Calculated properties

crystal  space group  system  method  median phonon MFP for thermal transport [nm]  median velocity of the phonons responsible for heat conduction [km/s]  median lifetime of the phonons responsible for heat conduction [ps]
Sc₂SrS₄  Pnma, #62  300 K  r2SCAN  25  3.0  6.8
Au₂BaSiSe₃S  P1, #1  300 K  r2SCAN+rVV10  10  1.2  9.4
Sr3YbRhO6  R-3c  at 300 K  r2SCAN  30  2.9  8.9
GaAg₂BO₄  I-4, #82  300 K  r2SCAN  4.0  1.9  2.8
Pt₂Te₃  R-3m, #166  600 K  r2SCAN+rVV10  22  1.6  11
YLa₃Rb₄S₈  R-3m, #166  300 K  r2SCAN+rVV10  34  2.2  14
BiCoTi  F-43m, #216  300 K  r2SCAN  89  2.2  38
Ga₂Mg₂Te₂S₃  P-3m1, #164  300 K  r2SCAN+rVV10  30  2.1  15
MoGa₂MnO₆  C2/c, #15  300 K  r2SCAN+U  84  3.2  21
La₃BS₆  Cmc2₁, #36  600 K  r2SCAN  26  2.2  8.6
Hf₃CeO₈  P-1, #2  600 K  r2SCAN  5.0  2.4  2.1
Pd₄TiZr₂Sb₄  I-42m, #121  600 K  r2SCAN  49  2.3  17
ScNbSi2O8  I-4m2  at 300 K  r2SCAN  39  4.6  7.6
Cu₂BiNaF₈  I422, #97  300 K  r2SCAN  8.1  2.0  4.0
MoLi₆N₄  P4₂/nmc, #137  600 K  r2SCAN  15  4.6  3.0